compound; space group; theory; states at the Fermi level per eV per atom of its element (Sr 4d); states at the Fermi level per eV per atom of its element (Rh 4d); states at the Fermi level per eV per atom of its element (Ag 4d); states at the Fermi level per eV per atom of its element (Sn 5s); states at the Fermi level per eV per atom of its element (Sn 5p)
Ag1 Rh3 Sn4 Sr2; No. 115; r2SCAN; 0.49; 0.68; 0.075; 0.050; 0.51